Al2MgO6V (#1) | r2SCAN+U | E_form -3.02 eV/atom
AlCo2 (#227) | LDA (remark: doubtful: it includes the strain energy of another functional's geometry) | E_form -0.17 eV/atom
IrPb (#194) | HSE06 | E_form 0.12 eV/atom
FeNiO8Pa2 (#82) | r2SCAN+U | E_form -2.79 eV/atom